| compound | space group | theory | result |
|---|---|---|---|
| tetragonal Li1 O2 V1 | I4_1/amd, No. 141 | DFT-PBE | unit-cell volume 281.8 Å³; number of formula units Z 8 |
| MgO | F-43m | DFT-r2SCAN | volume of the unit cell (Z = 4) 94.66 Å³ |
| cubic Bi1 In2 Se1 | Fd-3m, No. 227 | DFT-r2SCAN | unit-cell volume (Z = 16) 1784 Å³; volume per atom 27.87 Å³ |
| orthorhombic Be2 Hg1 Te3 | Imm2, No. 44 | PET-OMAD-S (machine-learned potential) | unit-cell volume (12 atoms) 306.1 Å³ |
| orthorhombic O3 Sr2 Zn1 | Immm, No. 71 | DFT (LDA) | conventional cell volume 171.0 Å³; number of formula units Z 2 |
| rhombohedral Cu1 S6 Ti3 | R-3, No. 148 | DFT-HSE06 | unit-cell volume (hexagonal axes) 534.3 Å³; number of atoms in the cell 30 |
| tetragonal Cu2 Si4 Ti1 Zr1 | P4mm, No. 99 | DFT-HSE06 | cell volume 115.9 Å³; number of formula units Z 1 |
| orthorhombic In1 N5 Sc2 Y2 | Immm, No. 71 | DFT-PBEsol | cell volume V (20 atoms) 255.4 Å³ |
| orthorhombic Al1 In1 Mg2 O5 | Cmcm, No. 63 | DFT-r2SCAN | volume of the unit cell 351.4 Å³; number of atoms in the cell 36; volume per atom 9.760 Å³ |
| orthorhombic B1 Ir1 Li1 | Fddd, No. 70 | DFT-r2SCAN | cell volume V (Z = 16) 588.0 Å³ |
| tetragonal N2 O1 Zr2 | I4/mmm, No. 139 | SevenNet-l3i5+D3(BJ) (machine-learned potential) | unit-cell volume 180.6 Å³; number of formula units Z 2 |
| Sr2ScNbO6 | P4/mcc | DFT-HSE06 | unit cell volume 262.0 Å³; number of formula units Z 2 |
| rhombohedral Al2 Ga2 Ge1 Pd1 | R3m, No. 160 | DFT-PBEsol | cell volume (hexagonal axes) 327.9 Å³; number of formula units Z 3; volume per atom 18.22 Å³ |
| orthorhombic In2 O3 | Pbca, No. 61 | DFT-r2SCAN | unit-cell volume (Z = 8) 501.2 Å³ |
| tetragonal Au1 In3 Nd1 | I4mm, No. 107 | PET-OMat-S (machine-learned potential) | conventional cell volume 256.7 Å³; number of formula units Z 2 |
| trigonal C2 N1 Zr3 | P-3m1, No. 164 | MACE-MPA-0 (machine-learned potential) | unit-cell volume (Z = 1) 77.03 Å³ |
| tetragonal As2 Cd1 La2 O2 Zn1 | P-4m2, No. 115 | DFT-PBEsol | volume of the unit cell 153.8 Å³; number of formula units Z 1; volume per atom 19.22 Å³ |
| orthorhombic Fe1 Sc1 Ta1 | Fmmm, No. 69 | MACE-MPA-0 (machine-learned potential) | cell volume V (Z = 8) 398.3 Å³ |
| monoclinic Ca2 Hf1 P4 Sc1 | P2/m, No. 10 | DFT-r2SCAN | volume of the conventional unit cell (Z = 1) 169.8 Å³ |
| orthorhombic Ca1 K2 Te2 | Ibam, No. 72 | DFT-r2SCAN | unit cell volume 863.9 Å³; number of atoms in the cell 20 |
| cubic Ru1 Si1 | Fm-3m, No. 225 | DFT (LDA) | conventional cell volume (Z = 4) 112.2 Å³; volume per atom 14.03 Å³ |
| rock-salt CdS | - | MACE-MPA-0 (machine-learned potential) | volume of the conventional unit cell 166.9 Å³; number of atoms in the cell 8 |
| hexagonal Mg3 Si2 Y1 | P6/mmm, No. 191 | DFT-PBE | unit-cell volume (6 atoms) 124.4 Å³ |
| SbAs3Te6 | P21/m | PET-MAD-S 1.6 (machine-learned potential) | unit cell volume (Z = 2) 660.3 Å³; volume per atom 33.01 Å³ |
| monoclinic In6 Mn3 Zr1 | Pm, No. 6 | PET-OMat-S (machine-learned potential) | cell volume (10 atoms) 204.2 Å³; volume per atom 20.42 Å³ |
| tetragonal Ba3 O4 Pt1 | I4/mmm, No. 139 | DFT-r2SCAN | unit cell volume 291.2 Å³; number of atoms in the cell 16 |
| monoclinic Cr1 P4 | C2/c, No. 15 | DFT-HSE06 | conventional cell volume (Z = 4) 290.5 Å³; volume per atom 14.52 Å³ |
| cubic Br6 Cs2 Ta1 | Fm-3m, No. 225 | DFT-PBEsol | unit cell volume (36 atoms) 1205 Å³; volume per atom 33.48 Å³ |
| orthorhombic C2 N2 S1 | Pmn2_1, No. 31 | r2SCAN+D4 | unit cell volume 197.9 Å³; number of formula units Z 2 |
| orthorhombic Al5 As1 N2 P2 | Imm2, No. 44 | DFT (LDA) | conventional cell volume 312.9 Å³; number of formula units Z 2 |
| BaSr4O5 | C2/m | rigid-ion Morse (force field) | conventional cell volume (20 atoms) 354.7 Å³ |
| monoclinic B1 Ba1 S3 | P2_1/c, No. 14 | r2SCAN+rVV10 | conventional cell volume (20 atoms) 502.6 Å³ |